Calculated properties

According to rev-vdW-DF2, ZnGa2S4 [P-3m1, no. 164] has a unit-cell volume (14 atoms) of 288.1 Å³.
At the r²SCAN level, Sr2Mg3Al [R-3m, no. 166] shows a unit-cell volume (hexagonal axes) of 523.1 Å³ and a number of atoms in the cell of 18.
According to r²SCAN, MnSb2O6 [P-31m] has a unit-cell volume (Z = 1) of 109.4 Å³.
According to SevenNet-l3i5 (machine-learned potential), beta-BeO has a unit-cell volume (8 atoms) of 58.36 Å³.
According to WC, Pd2AuIn [P4/mmm, no. 123] has a unit-cell volume (Z = 1) of 65.98 Å³.
According to GFN1-xTB (tight binding), SnSiGe2 [P3m1, no. 156] has a unit-cell volume of 102.2 Å³, a number of formula units Z of 1 and a volume per atom of 25.55 Å³.
At the r2SCAN+SOC level, MgCd2HgSSe3 [Pm] shows a unit-cell volume of 218.8 Å³, a number of formula units Z of 1 and a volume per atom of 27.36 Å³.
At the r²SCAN level, Pt2Cu3Ag2 [R3m, no. 160] shows a unit-cell volume (hexagonal axes) of 301.6 Å³ and a number of formula units Z of 3.
At the r2SCAN+U level, ZnNi3O4 [R-3m, no. 166] shows a unit-cell volume (hexagonal axes) of 223.0 Å³ and a number of atoms in the cell of 24.
According to r²SCAN, MgPdSn [F-43m, no. 216] has a unit-cell volume of 250.1 Å³, a number of formula units Z of 4 and a volume per atom of 20.84 Å³.
At the r2SCAN-L level, Ba2AgN [R3m] shows a unit-cell volume (hexagonal axes) of 349.3 Å³ and a number of atoms in the cell of 12.
At the GGA-PBEsol level, Co4NiSi10 [I4/mmm, no. 139] shows a unit-cell volume (30 atoms) of 376.6 Å³.
At the PET-OMat-S (machine-learned potential) level, PtNi3Al4 [Im-3m, no. 229] shows a unit-cell volume (16 atoms) of 205.3 Å³.
According to r2SCAN+rVV10, Ta28HgTe4Se4 [Cmcm, no. 63] has a unit-cell volume of 2942 Å³ and a number of atoms in the cell of 148.
According to MACE-MPA-0 (machine-learned potential), Y4N2O3 [C2/m] has a unit-cell volume of 288.7 Å³, a number of atoms in the cell of 18 and a volume per atom of 16.04 Å³.
According to bond-order (force field), Cd2SeTe [R3m, no. 160] has a unit-cell volume (hexagonal axes) of 367.9 Å³ and a number of formula units Z of 3.
According to r²SCAN, Y5Ag2In [I4/mcm, no. 140] has a unit-cell volume (32 atoms) of 872.6 Å³ and a volume per atom of 27.27 Å³.
According to HSE, La4Te2SeS [P2/m, no. 10] has a unit-cell volume of 240.7 Å³, a number of formula units Z of 1 and a volume per atom of 30.08 Å³.
At the MACE-MPA-0 (machine-learned potential) level, CaAg2GeSSe3 [P1, no. 1] shows a unit-cell volume of 198.5 Å³ and a number of atoms in the cell of 8.
At the r²SCAN level, TaNbWOs [F-43m] shows a unit-cell volume (16 atoms) of 261.4 Å³.
At the PET-OMat-S (machine-learned potential) level, SrCaAu2Pb2 [P-3m1, no. 164] shows a unit-cell volume (6 atoms) of 164.8 Å³.
At the PBE+U level, RbMn2F5 [Imma] shows a unit-cell volume (Z = 4) of 566.1 Å³ and a volume per atom of 17.69 Å³.
According to rev-vdW-DF2, PtSSe [P63mc, no. 186] has a unit-cell volume (6 atoms) of 122.3 Å³.
According to GGA-PBE, epsilon-ZrH2 [I4/mmm, no. 139] has a unit-cell volume (6 atoms) of 55.20 Å³ and a volume per atom of 9.200 Å³.